At the HSE06 + SOC level, Bi2AlLiRb2 (Ibam) shows a undoped Seebeck coefficient with scattering by density of states (300 K) of -914 μV/K, a undoped Seebeck coefficient with scattering by density of states (600 K) of -474 μV/K and a undoped Seebeck coefficient with scattering by density of states (900 K) of -320 μV/K. According to r²SCAN, Zn4InGaO7 (P63/mmc) (-2.4% biaxial strain in the (11-20) plane) has an energy relative to the unstrained cell of 9.472 meV/atom and a mean in-plane stress, positive in tension of -5.242 GPa. At the r²SCAN level, CrCu13Ge3S16 colusite shows a states at the Fermi level per eV per atom of its element (Cu 3d) of 0.34, a states at the Fermi level per eV per atom of its element (Cr 3d) of 0.63, a states at the Fermi level per eV per atom of its element (Ge 4s) of 0.004, a states at the Fermi level per eV per atom of its element (Ge 4p) of 0.028 and a states at the Fermi level per eV per atom of its element (S 3p) of 0.28. At the PBE0 level, a lanthanum–vacancy defect pair (La_{Ca}–V_{Ca}) in CaF2 (Fm-3m) shows a transition level above valence band (0/-1) of 1.87 eV. At the r²SCAN level, SrLaMg2 (P4/mmm) shows a shear modulus of 18.5 GPa, a Young's modulus of 45.1 GPa, a Poisson ratio of 0.22, a density of 3.36 g/cm³, a hydrostatic bulk modulus of 26.6 GPa and a universal anisotropy index of 1.6. According to r2SCAN+rVV10, glassy S0.68Ge0.32 (remark: a learned potential made the glass; this method failed its lab check; its conductivities tend to be low) has a Allen-Feldman thermal conductivity (600 K) of 0.218 W/(m K). At the r2SCAN+rVV10 level, zincblende BiGa shows a nearest neighbours (Ga–Bi) of 2.74 Å. At the r²SCAN level, Sc6SiSe5 (C2/m) (remark: metallic, and in good metals electrons carry most of the heat) shows an electronic thermal conductivity by Wiedemann Franz at 300 K of 25 W/(m K), a bulk over shear modulus of 1.63, a longitudinal sound speed of 5.68 km/s, a transverse sound speed of 3.30 km/s, a mean sound speed of 3.67 km/s, a Debye temperature of 399 K and a minimum lattice thermal conductivity of 0.91 W/(m K).